Mg2B3H13 [C2]; a learned potential, harmonic, at constant volume, on a structure that the potential relaxed and DFT didn't; MLIP harmonic C_V(298 K): 184 J/(mol K)
Cl13Li4Na3Zn3 [P6_3]; a learned potential, harmonic, at constant volume, on a structure that the potential relaxed and DFT didn't; MLIP harmonic C_V(298 K): 527 J/(mol K)